CsPuBr₅ (#2)
functional: r2SCAN+rVV10
average Cs Bader charge: 0.87 e
average Pu Bader charge: 2.05 e
average Br Bader charge: -0.58 e

CoCr(PO₄)₂ (#11)
functional: r2SCAN+U
average Co Bader charge: 1.83 e
average Cr Bader charge: 1.98 e
average P Bader charge: 3.87 e
average O Bader charge: -1.44 e

VW (#74)
functional: DFT (r2SCAN)
average V Bader charge: 0.68 e
average W Bader charge: -0.68 e

Sn₄GeSe₆ (#9)
functional: r2SCAN+rVV10
average Sn Bader charge: 0.90 e
average Ge Bader charge: 1.01 e
average Se Bader charge: -0.77 e

Ag₂Te (#59)
functional: DFT (r2SCAN)
average Ag Bader charge: 0.18 e
average Te Bader charge: -0.36 e

D023-VAl₃
functional: DFT (r2SCAN)
average V Bader charge: 0.01 e
average Al Bader charge: 0.00 e

Ni₈PtAs₂ (#8)
functional: DFT (r2SCAN)
average Ni Bader charge: 0.12 e
average Pt Bader charge: -0.67 e
average As Bader charge: -0.13 e

Li₆Au₅Zn (#12)
functional: DFT (r2SCAN)
average Li Bader charge: 0.86 e
average Au Bader charge: -1.00 e
average Zn Bader charge: -0.14 e

CaMgF₄ (#125)
functional: DFT (r2SCAN)
average Ca Bader charge: 1.70 e
average Mg Bader charge: 1.80 e
average F Bader charge: -0.87 e

C12H8Br2N2O2Ru (Pc)
functional: r2SCAN+rVV10
average N Bader charge: -1.31 e
average H Bader charge: 0.10 e
average Ru Bader charge: 1.11 e
average C Bader charge: 0.34 e
average O Bader charge: -1.20 e
average Br Bader charge: -0.50 e

C₈H₂Cl₂O₄Zn (#14)
functional: r2SCAN+rVV10
average Zn Bader charge: 1.44 e
average H Bader charge: 0.10 e
average C Bader charge: 0.48 e
average O Bader charge: -1.27 e
average Cl Bader charge: -0.20 e

Mn₂IrGa (#123)
functional: DFT (r2SCAN)
average Mn Bader charge: 0.61 e
average Ir Bader charge: -1.41 e
average Ga Bader charge: 0.20 e

Pr₃Zn₁₁ (#71)
functional: DFT (r2SCAN)
average Pr Bader charge: 1.40 e
average Zn Bader charge: -0.38 e

Sc₄Ta₂C₃S₃ (#15)
functional: DFT (r2SCAN)
average Sc Bader charge: 1.69 e
average Ta Bader charge: 1.80 e
average C Bader charge: -2.09 e
average S Bader charge: -1.37 e

MnNiCuGa (F-43m)
functional: DFT (r2SCAN)
average Mn Bader charge: 0.57 e
average Ni Bader charge: -0.32 e
average Cu Bader charge: -0.22 e
average Ga Bader charge: -0.04 e

Y₆Pt₂In (#71)
functional: DFT (r2SCAN)
average Y Bader charge: 1.23 e
average Pt Bader charge: -2.54 e
average In Bader charge: -2.31 e

EuGa₂ (#74)
functional: DFT (r2SCAN)
average Eu Bader charge: 1.19 e
average Ga Bader charge: -0.59 e

KAuI₂ (#166)
functional: r2SCAN+rVV10
average K Bader charge: 0.83 e
average Au Bader charge: 0.01 e
average I Bader charge: -0.42 e

BaTiOF₄ (#57)
functional: DFT (r2SCAN)
average Ba Bader charge: 1.76 e
average Ti Bader charge: 2.45 e
average O Bader charge: -1.17 e
average F Bader charge: -0.76 e

NiCu₅Zn₆ (#65)
functional: DFT (r2SCAN)
average Ni Bader charge: -0.30 e
average Cu Bader charge: -0.16 e
average Zn Bader charge: 0.18 e

MgRh₅ (#8)
functional: DFT (r2SCAN)
average Mg Bader charge: 1.59 e
average Rh Bader charge: -0.32 e

CsPtWO6 (Imma)
functional: DFT (r2SCAN)
average Cs Bader charge: 0.92 e
average Pt Bader charge: 1.94 e
average W Bader charge: 3.17 e
average O Bader charge: -1.00 e

C₄H₁₁N₉O₈ (#2)
functional: r2SCAN+rVV10
average C Bader charge: 1.34 e
average H Bader charge: 0.62 e
average O Bader charge: -0.88 e
average N Bader charge: -0.58 e

Zr2FeGa8 (P4/mmm)
functional: DFT (r2SCAN)
average Zr Bader charge: 1.32 e
average Fe Bader charge: -0.31 e
average Ga Bader charge: -0.29 e

MgGa₉Al₂ (#123)
functional: DFT (r2SCAN)
average Mg Bader charge: 1.57 e
average Ga Bader charge: -0.32 e
average Al Bader charge: 0.67 e

ordered CrBr₀.₅Cl₁.₅ (#6)
functional: r2SCAN+U+rVV10
average Cr Bader charge: 1.34 e
average Br Bader charge: -0.61 e
average Cl Bader charge: -0.69 e

Tl₂AgHg₂Br₈ (#12)
functional: r2SCAN+rVV10
average Tl Bader charge: 0.72 e
average Ag Bader charge: 0.61 e
average Hg Bader charge: 0.71 e
average Br Bader charge: -0.43 e

SrCaCuZn (#160)
functional: r2SCAN+rVV10
average Sr Bader charge: 1.08 e
average Ca Bader charge: 0.89 e
average Cu Bader charge: -1.09 e
average Zn Bader charge: -0.88 e

Rb₂Pb₂Te₃ (#15)
functional: r2SCAN+rVV10
average Rb Bader charge: 0.79 e
average Pb Bader charge: 0.67 e
average Te Bader charge: -0.97 e

K4Np3VS8 (R-3m)
functional: r2SCAN+rVV10
average K Bader charge: 0.80 e
average Np Bader charge: 1.92 e
average V Bader charge: 1.36 e
average S Bader charge: -1.29 e

CsPF₆ (#166)
functional: DFT (r2SCAN)
average Cs Bader charge: 0.97 e
average P Bader charge: 4.00 e
average F Bader charge: -0.83 e

RbKZn₂AsP (#156)
functional: r2SCAN+rVV10
average Rb Bader charge: 0.75 e
average K Bader charge: 0.76 e
average Zn Bader charge: 0.40 e
average As Bader charge: -1.11 e
average P Bader charge: -1.21 e